Calculated properties

With r²SCAN, we obtain for MnAu9Cu2 intermetallic in P4/mmm, #123 (remark: another spin order may be lower) a net moment per formula unit of 4.56 μB.